Simulation summary

Crystal & Symmetry & Method & Splitting of the top two valence bands [eV] \\
\hline
Ag2BiAlS4 & Pmn2_1 & r²SCAN & 0.00 \\
Ba2Zn(PO4)2 & C2/m & r²SCAN & 0.36 \\
Cs3LaDy2Se6 & C2/m & r²SCAN+rVV10 & 0.00 \\
C18H48Ge4Si & R3 & r²SCAN+rVV10 & 0.00 \\
KSrPmBr6 & P-31c & r²SCAN+rVV10 & 0.01 \\
Tl2ErYSe4 & P2/m & r²SCAN+rVV10 & 1.01 \\
Rb2PmYSe4 & P2/m & r²SCAN+rVV10 & 0.00 \\
KYHgS3 & Cmcm & r²SCAN+rVV10 & 0.00 \\
CaGa2Se4 & Cccm & r²SCAN+rVV10 & 0.00 \\
SrPdP2O7 & Imma & r²SCAN & 1.05 \\
Zn4AsNI2 & I-4 & r²SCAN & 0.00 \\
CsCaErBr6 & P312 & r²SCAN+rVV10 & 0.00 \\
SrAl2SiO3N2 & P2_12_12_1 & r²SCAN & 0.00 \\
LaSbTe & Pnma & r²SCAN+rVV10 & 0.26 \\
LiGaI4 & P21/c & r²SCAN+rVV10 & 0.00 \\
CsNBr & P-3m1 & r²SCAN+rVV10 & 0.00 \\